* Li5P3O4N4 (P1): r2SCAN meta-GGA cell volume 150.4 Å³, number of atoms in the cell 16
* Er4Ni2C5 (Pmm2, #25): DFT (PBE) cell volume 151.7 Å³, number of atoms in the cell 11, volume per atom 13.79 Å³
* Mg4PdAg2 (R-3m): BEEF-vdW cell volume (hexagonal axes, 21 atoms) 422.7 Å³
* NaCl-type tin selenide: PET-OMAD-S (machine-learned potential) cell volume 210.3 Å³, number of atoms in the cell 8
* CaLaAg (I4mm, #107): SevenNet-l3i5 (machine-learned potential) cell volume (6 atoms) 190.8 Å³, volume per atom 31.81 Å³
* ScHBr2 (P63/mmc, #194): r2SCAN+rVV10 cell volume 154.1 Å³, number of formula units Z 2
* NaAgBi (P-6m2, #187): r2SCAN+rVV10 cell volume (Z = 1) 73.62 Å³
* Cu16Zn8ThGe7S32 (P-42m, #111): r2SCAN meta-GGA cell volume 1208 Å³, number of formula units Z 1, volume per atom 18.88 Å³
* CuSe (P42/mmc): DFT-LDA cell volume (4 atoms) 80.47 Å³
* LiSrAs (Pnma, #62): HSE06 hybrid DFT cell volume (12 atoms) 277.6 Å³
* TlCoBiCl6 (P312, #149): r2SCAN meta-GGA cell volume (9 atoms) 275.3 Å³, volume per atom 30.59 Å³
* NiAgAs (F-43m, #216): r2SCAN meta-GGA cell volume (Z = 4) 195.9 Å³
* Hf2NbSb (P4/mmm): AM05 cell volume 80.69 Å³, number of formula units Z 1, volume per atom 20.17 Å³
* Zr5FeSb3 (P63/mcm, #193): r2SCAN meta-GGA cell volume (18 atoms) 375.7 Å³
* BaFeN2 (C2/c, #15): r2SCAN meta-GGA cell volume (16 atoms) 261.4 Å³
* SrLaAg2Ge2 (P-3m1, #164): optB86b-vdW cell volume 145.6 Å³, number of formula units Z 1
* CoPd2Ni9 (P4/mmm, #123): EAM (force field) cell volume (Z = 1) 140.0 Å³
* BaCa3Se4 (Imma, #74): DFT (PBEsol) cell volume 899.9 Å³, number of formula units Z 4
* RbLuHfO4 (Pmmn): HSEsol cell volume 490.8 Å³, number of atoms in the cell 28
* CaTlInPbBr6 (R3): mBEEF cell volume (hexagonal axes) 1145 Å³, number of atoms in the cell 30
* LaReIn5 (P4/mmm, #123): TM cell volume 168.1 Å³, number of formula units Z 1, volume per atom 24.01 Å³
* Al2NbW5 (Cmmm, #65): r2SCAN+SOC cell volume (32 atoms) 507.1 Å³
* TlTaS3 (Pnma, #62): r2SCAN+D4 cell volume 465.6 Å³, number of formula units Z 4
* Ag2Cu2Sn (I4mm, #107): r2SCAN meta-GGA cell volume (Z = 2) 164.8 Å³
* langasite-type Ba3Fe3NbSi2O14: r2SCAN+U cell volume (23 atoms) 334.4 Å³
* Ca3SiO5 (P-43m): r2SCAN meta-GGA cell volume (Z = 1) 123.2 Å³
* rhodium: DFT (PBE) cell volume 56.31 Å³, number of atoms in the cell 4
* Tl2Ti2O7 (Fd-3m, #227): r2SCAN meta-GGA cell volume 1041 Å³, number of atoms in the cell 88
* Y2SbSe (Pmmn): r2SCAN meta-GGA cell volume (8 atoms) 215.5 Å³
* NaIn(CO3)2 (P2/c, #13): HSE06 hybrid DFT cell volume (20 atoms) 236.2 Å³, volume per atom 11.81 Å³
* Sc3SnO (Pm-3m): DFT (PBEsol) cell volume (Z = 1) 84.76 Å³
* CaCu2O3 (Pmmn): r2SCAN meta-GGA cell volume (12 atoms) 146.3 Å³